Calculated properties

- Nb2Ir2GaGe (P-4m2): PBE net moment 0.00 μB/formula unit
- RaSeO3 (Pm-3m): r2SCAN+rVV10 net moment 0.00 μB/formula unit
- NaGaVO4 (P2/c): r2SCAN+U (remark: the magnetic order is undecided) net moment 0.00 μB/formula unit
- Zn3MoS4 (P-42m): HSE06 (remark: the magnetic order is undecided) net moment 0.00 μB/formula unit